Computed values

PET-OMAD-S (machine-learned potential) run on tetragonal InSe [I4/mcm, tetragonal] finished: cell volume = 422.7 Å³, number of formula units Z = 8, volume per atom = 26.42 Å³
r2SCAN+rVV10 run on K3CuSe2 [R-3c] finished: cell volume (hexagonal axes, 36 atoms) = 1191 Å³, volume per atom = 33.09 Å³
r2SCAN+rVV10 run on Ac(OH)Br2 [P21/m] finished: cell volume (Z = 2) = 222.1 Å³
r2SCAN+rVV10 run on triclinic C22H20Br2N4O6S2 [P-1, triclinic] finished: cell volume (Z = 1) = 589.7 Å³, volume per atom = 10.53 Å³
r²SCAN run on monoclinic BaGaTaO5 [C2/c, monoclinic] finished: cell volume = 462.6 Å³, number of formula units Z = 4
r2SCAN+rVV10 run on tetragonal LaRhPdIn2 [P4/nmm, tetragonal] finished: cell volume (Z = 2) = 221.6 Å³
PET-OMat-S (machine-learned potential) run on tetragonal ScMnRuSi2 [I-4m2, tetragonal] finished: cell volume = 154.3 Å³, number of atoms in the cell = 10
r2SCAN+rVV10 run on CdTe finished: cell volume (8 atoms) = 277.0 Å³
PBE run on cubic YTiPt2 [Fm-3m, cubic] finished: cell volume (Z = 4) = 300.2 Å³
r2SCAN+rVV10 run on CsAgPaSe4 [P21/m] finished: cell volume (Z = 2) = 395.6 Å³
r²SCAN run on CsSc2S3 [P-3m1] finished: cell volume = 137.5 Å³, number of atoms in the cell = 6
r²SCAN run on orthorhombic Cu2CdSnS2Se2 [Fmm2, orthorhombic] finished: cell volume = 729.9 Å³, number of atoms in the cell = 32